Simulation summary

We ran DFT (PBEsol) on LuAuF6 (R-3) (remark: doubtful) and found that its volume of the conventional unit cell (hexagonal axes, 24 atoms) is 427.8 Å³.
We ran EAM (force field) on Fe₆CoNi₅ (P4/mmm) and found that its cell volume V (12 atoms) is 136.1 Å³.
We ran DFT (r2SCAN) on Zr₄Ru₃Si (Im3̄m) and found that its volume of the conventional unit cell (16 atoms) is 281.0 Å³.
We ran PBE+D3(BJ) on Mg2ZnCl6 (C2/m) and found that its cell volume V is 392.0 Å³ and its number of atoms in the cell is 18.
We ran optB88-vdW on rock-salt NbN and found that its unit cell volume (8 atoms) is 86.72 Å³.
When Y₃CdO (Pm3̄m) is calculated with r²SCAN+rVV10, the cell volume V is 107.8 Å³, the number of atoms in the cell is 5 and the volume per atom is 21.56 Å³.
When Y₃Pt₂AuIn₃ (P6̄2m) is calculated with PBEsol+U, the cell volume is 192.2 Å³, the number of atoms in the cell is 9 and the volume per atom is 21.35 Å³.
When Li₃Mg₂BiO₆ (C2/m) is calculated with DFT (PBEsol), the unit cell volume is 239.4 Å³ and the number of atoms in the cell is 24.
When NiCuAl (Cm) is calculated with EAM (force field) (remark: doubtful: it relaxed to a cell whose proportions differ from the given one's by over 8%), the conventional cell volume (Z = 4) is 158.4 Å³.
We ran hybrid DFT (HSE06) on Mg₂Mn₂S₃Se (R3m) (remark: not the ground state) and found that its unit-cell volume (hexagonal axes) is 565.4 Å³ and its number of atoms in the cell is 24.
When TiMo (Pm3̄m) is calculated with optB88-vdW, the conventional cell volume (Z = 1) is 31.45 Å³.
When MnPtNi₄ (Cmmm) is calculated with DFT (r2SCAN), the unit cell volume is 142.9 Å³ and the number of atoms in the cell is 12.
When WCo3PtNi3 (P-4m2) is calculated with MACE-MPA-0 (machine-learned potential), the unit cell volume (8 atoms) is 95.98 Å³.
We ran PBE+U on Gd₂Co₃Sn₅ (Ibam) and found that its unit-cell volume is 827.2 Å³ and its number of formula units Z is 4.
When KCaI₃ (P4/mbm) is calculated with PET-OMat-S (machine-learned potential), the conventional cell volume (Z = 2) is 447.8 Å³ and the volume per atom is 44.78 Å³.
When ZnSO4·7H2O (P212121) is calculated with r²SCANh, the cell volume is 948.2 Å³, the number of formula units Z is 4 and the volume per atom is 8.780 Å³.
When ZrTiZn₄Al₁₀ (P1̄) is calculated with PET-OMAD-S (machine-learned potential) (remark: doubtful), the unit cell volume (16 atoms) is 256.6 Å³.
We ran DFT (r2SCAN) on Co₃Ge (Fm3̄m) and found that its cell volume V (16 atoms) is 180.3 Å³.
When Mo₂RuNi (Pmm2) is calculated with revTPSS, the unit cell volume (Z = 1) is 54.87 Å³.
When RaPb5Br12 (C2/m) is calculated with r²SCAN+rVV10, the conventional cell volume is 1306 Å³ and the number of atoms in the cell is 36.
We ran DFT (LDA) on CdGaAsS (R3m) and found that its unit cell volume (hexagonal axes, 12 atoms) is 277.7 Å³.
When CoRh₂Zn (P4/mmm) is calculated with DFT (r2SCAN), the unit cell volume is 52.68 Å³ and the number of formula units Z is 1.
When NbW₂B₄ (Immm) is calculated with DFT (PBE), the unit cell volume (14 atoms) is 139.3 Å³.
When BaSr₂RuO₅ (Imm2) is calculated with DFT (PBEsol), the unit cell volume (18 atoms) is 269.7 Å³ and the volume per atom is 14.98 Å³.
When Na2SiS3 (P21/c) is calculated with DFT (r2SCAN), the volume of the unit cell (24 atoms) is 543.6 Å³.
We ran PET-MAD-S 1.6 (machine-learned potential) on CsPtF₆ (R3̄m) and found that its unit cell volume (hexagonal axes, 24 atoms) is 440.7 Å³.
We ran DFT (PBEsol) on Rb₃SbBr₆ (Fm3̄m) and found that its unit-cell volume (Z = 4) is 1672 Å³ and its volume per atom is 41.79 Å³.
When InAs (Pa3̄) is calculated with GFN1-xTB (tight binding), the cell volume (Z = 8) is 384.8 Å³.
We ran r²SCAN+rVV10 on NiRh₃Se₈ (C2/m) and found that its unit cell volume is 457.4 Å³, its number of formula units Z is 2 and its volume per atom is 19.06 Å³.
We ran DFT (PBE) on P₂Pb₂O₇ (Fd3̄m) and found that its conventional cell volume is 1023 Å³ and its number of atoms in the cell is 88.
We ran r²SCAN+rVV10 on Ag₂SiTe₃ (Cc) and found that its unit-cell volume is 675.8 Å³ and its number of formula units Z is 4.
When WRu3Al2 (P4/mmm) is calculated with DFT (r2SCAN), the unit cell volume is 82.93 Å³ and the number of atoms in the cell is 6.